Computed values

BEEF-vdW run on KY(CO3)F2 in Pm, no. 6 finished: unit cell volume (16 atoms) = 262.1 Å³
r²SCAN+rVV10 run on CaMn2Bi2 in P-3m1 finished: unit cell volume = 138.3 Å³, number of atoms in the cell = 5, volume per atom = 27.66 Å³
TPSS run on Ba2ScTaO6 in P4/mmm finished: unit cell volume (10 atoms) = 141.4 Å³
r2SCAN run on WMoPt2 in Pmm2, no. 25 finished: unit cell volume (4 atoms) = 60.74 Å³
r2SCAN run on Ta8Ni7B6 in R-3, no. 148 finished: unit cell volume (hexagonal axes) = 764.8 Å³, number of formula units Z = 3
PET-MAD-S 1.6 (machine-learned potential) run on Hf2Ti3VN6 in P-3m1, no. 164 finished: unit cell volume (12 atoms) = 121.2 Å³, volume per atom = 10.10 Å³
PET-OMat-S (machine-learned potential) run on U2Cu4Sb5 in I4/mmm, no. 139 finished: unit cell volume = 468.6 Å³, number of formula units Z = 2
r2SCAN run on Ba3Ta4TcO15 in P4/mbm, no. 127 finished: unit cell volume (Z = 2) = 631.1 Å³
r2SCAN run on La2Rh3Cd4O2 in I4/mmm, no. 139 finished: unit cell volume = 431.4 Å³, number of formula units Z = 2
WC run on rhombohedral LAO finished: unit cell volume (hexagonal axes, 30 atoms) = 326.2 Å³, volume per atom = 10.87 Å³
PBE run on zincblende aluminum arsenide finished: unit cell volume (Z = 4) = 188.4 Å³
HSEsol run on Ba2PtHfO6 in Fm-3m, no. 225 finished: unit cell volume (40 atoms) = 530.4 Å³
r²SCAN+rVV10 run on HgGe2Bi2 in P-3m1, no. 164 finished: unit cell volume (5 atoms) = 156.7 Å³, volume per atom = 31.34 Å³
r2SCAN run on FeCoB2 in Pmc2_1, no. 26 finished: unit cell volume (8 atoms) = 62.24 Å³
optB88-vdW run on WMoSe4 in Cc finished: unit cell volume = 513.4 Å³, number of formula units Z = 4, volume per atom = 21.39 Å³
r²SCAN+U run on lithium nickel silicate in Pc, no. 7 finished: unit cell volume (Z = 2) = 162.7 Å³
r2SCAN run on Dy2Au3Si3 in Amm2, no. 38 finished: unit cell volume = 306.1 Å³, number of formula units Z = 2, volume per atom = 19.13 Å³
PBE run on Ce2Ir6B3 in Pmm2 finished: unit cell volume = 158.5 Å³, number of atoms in the cell = 11
PET-OMat-S (machine-learned potential) run on LiZn in Pm-3m, no. 221 finished: unit cell volume (Z = 1) = 29.39 Å³
PET-OMat-S (machine-learned potential) run on ThPtIn in P-62m, no. 189 finished: unit cell volume = 212.7 Å³, number of atoms in the cell = 9, volume per atom = 23.64 Å³
r2SCAN run on NaLi2AgHfS4 in P-42m finished: unit cell volume (9 atoms) = 220.7 Å³
rigid-ion Morse (force field) run on karrooite (MgTi2O5) in Cmcm finished: unit cell volume = 372.9 Å³, number of atoms in the cell = 32
PBE+U run on Gd3Pd4Si4 in Immm, no. 71 finished: unit cell volume (Z = 2) = 404.8 Å³, volume per atom = 18.40 Å³
r2SCAN run on TiV4C5 in R-3m, no. 166 finished: unit cell volume (hexagonal axes, 30 atoms) = 273.6 Å³
sX-LDA run on PbCdSe2 in Pmmn, no. 59 finished: unit cell volume (8 atoms) = 227.4 Å³, volume per atom = 28.42 Å³
PBEsol run on TiNbZn6 in P4/mmm, no. 123 finished: unit cell volume = 115.6 Å³, number of atoms in the cell = 8
r2SCAN run on TaTi2Si3 in P2/m finished: unit cell volume (6 atoms) = 89.35 Å³
r2SCAN run on Cu3PTe4 in P-43m, no. 215 finished: unit cell volume (Z = 1) = 205.7 Å³
r2SCAN run on CaIrGe3 in I4mm finished: unit cell volume = 194.8 Å³, number of atoms in the cell = 10
GFN1-xTB (tight binding) run on Si3CGe2 in P3m1 finished: unit cell volume = 113.3 Å³, number of atoms in the cell = 6
r2SCAN run on half-Heusler ScPtSb finished: unit cell volume = 256.3 Å³, number of formula units Z = 4
PBE+D3(BJ) run on ZnSnO2 in P4mm, no. 99 finished: unit cell volume (Z = 1) = 67.07 Å³